{"formula": "C13H22N2O", "sg": "P-1", "xc": "r2SCAN+rVV10", "cell volume (76 atoms) [Å³]": 575.3}
{"formula": "Na3H2F", "sg": "I4/mmm, no. 139", "xc": "PET-MAD-S 1.6 (machine-learned potential)", "unit cell volume (Z = 2) [Å³]": 155.1}
{"formula": "La2ZnGe", "sg": "Fm-3m", "xc": "DFT (r2SCAN)", "volume of the unit cell [Å³]": 420.1, "number of atoms in the cell": 16}
{"formula": "MoWS3O", "sg": "Amm2, no. 38", "xc": "DFT-PBEsol", "cell volume V (12 atoms) [Å³]": 191.4}
{"formula": "VSrF4", "sg": "Cmc21, no. 36", "xc": "r2SCAN+U", "volume of the unit cell [Å³]": 343.0, "number of formula units Z": 4}
{"formula": "AlNaGe2P4", "sg": "Pc, no. 7", "xc": "DFT (r2SCAN)", "volume of the conventional unit cell (16 atoms) [Å³]": 351.5}
{"formula": "NpCe3Rb4S8", "sg": "R-3m, no. 166", "xc": "r2SCAN+rVV10", "unit cell volume (hexagonal axes, Z = 3) [Å³]": 1410}
{"formula": "WTaMoCo5", "sg": "Cm", "xc": "DFT-PBEsol", "volume of the conventional unit cell (Z = 2) [Å³]": 194.4}
{"formula": "B11 AgTi", "sg": "P4/nmm, no. 129", "xc": "PET-OMat-S (machine-learned potential)", "volume of the conventional unit cell [Å³]": 69.92, "number of atoms in the cell": 4, "volume per atom [Å³]": 17.48}
{"formula": "1T-tin diselenide", "xc": "vdW-DF2", "conventional cell volume (3 atoms) [Å³]": 89.49}
{"formula": "CaC2-type potassium superoxide", "xc": "LAK", "cell volume V (6 atoms) [Å³]": 97.86}
{"formula": "zinc-blende GeC", "sg": "F-43m", "xc": "GFN1-xTB (tight binding)", "cell volume [Å³]": 99.36, "number of formula units Z": 4}
{"formula": "BiInAu", "sg": "P63mc, no. 186", "xc": "DFT (r2SCAN)", "volume of the unit cell [Å³]": 160.5, "number of atoms in the cell": 6}
{"formula": "TiCa4N4", "sg": "P-1, no. 2", "xc": "hybrid DFT (HSE06)", "volume of the unit cell [Å³]": 281.5, "number of formula units Z": 2}
{"formula": "Si5C4Ge", "sg": "R3m", "xc": "rev-vdW-DF2", "cell volume V (hexagonal axes) [Å³]": 378.4, "number of formula units Z": 3}
{"formula": "Ga2Sc3N5", "sg": "C2/m, no. 12", "xc": "DFT-PBEsol", "volume of the unit cell (20 atoms) [Å³]": 210.7}
{"formula": "PdZn2PtLa4", "sg": "Pmm2, no. 25", "xc": "DFT-PBEsol", "volume of the conventional unit cell (8 atoms) [Å³]": 202.3}
{"formula": "Ru3Co", "sg": "Pm-3m, no. 221", "xc": "DFT-PBE", "volume of the conventional unit cell [Å³]": 51.97, "number of atoms in the cell": 4}
{"formula": "Mo4Cu", "sg": "I4/m", "xc": "r2SCAN+SOC", "volume of the conventional unit cell [Å³]": 149.9, "number of formula units Z": 2, "volume per atom [Å³]": 14.99}
{"formula": "ZnMgSeTe", "sg": "Cc, no. 9", "xc": "DFT (LDA)", "unit-cell volume [Å³]": 419.6, "number of atoms in the cell": 16}
{"formula": "La2ZnGa3Al4", "sg": "P-4m2", "xc": "PET-OMAD-S (machine-learned potential)", "unit-cell volume (10 atoms) [Å³]": 196.3, "volume per atom [Å³]": 19.63}
{"formula": "Ge2SnN4", "sg": "R3m, no. 160", "xc": "DFT (LDA)", "unit-cell volume (hexagonal axes) [Å³]": 448.8, "number of formula units Z": 6}
{"formula": "chalcopyrite cadmium germanium arsenide", "xc": "MS2", "volume of the conventional unit cell [Å³]": 400.0, "number of atoms in the cell": 16, "volume per atom [Å³]": 25.00}
{"formula": "CuInI4", "sg": "P3m1", "xc": "PBE+D3(BJ)", "unit cell volume (6 atoms) [Å³]": 189.2, "volume per atom [Å³]": 31.53}
{"formula": "CaSc4Ga5", "sg": "P4/mmm", "xc": "DFT (r2SCAN)", "conventional cell volume [Å³]": 196.1, "number of atoms in the cell": 10, "volume per atom [Å³]": 19.61}
{"formula": "MoWTe4", "sg": "P-6m2, no. 187", "xc": "rev-vdW-DF2", "cell volume [Å³]": 152.5, "number of formula units Z": 1}
{"formula": "Cu5W", "sg": "R32, no. 155", "xc": "hybrid DFT (HSE06)", "unit cell volume (hexagonal axes) [Å³]": 229.2, "number of atoms in the cell": 18, "volume per atom [Å³]": 12.74}
{"formula": "L12 Co3Ti", "xc": "DFT-PBE", "volume of the unit cell (4 atoms) [Å³]": 46.86, "volume per atom [Å³]": 11.71}
{"formula": "ScCsTe2", "sg": "C2/c, no. 15", "xc": "DFT (LDA)", "volume of the conventional unit cell [Å³]": 655.7, "number of formula units Z": 4, "volume per atom [Å³]": 40.98}
{"formula": "ZnZr5Mg4", "sg": "P4/mmm, no. 123", "xc": "DFT (r2SCAN)", "conventional cell volume [Å³]": 217.7, "number of formula units Z": 1}
{"formula": "Au2CuAsS4", "sg": "I-42m, no. 121", "xc": "DFT (r2SCAN)", "cell volume V (16 atoms) [Å³]": 331.2}
{"formula": "CuSrF5", "sg": "C2/c, no. 15", "xc": "DFT (r2SCAN)", "unit cell volume (Z = 4) [Å³]": 427.6}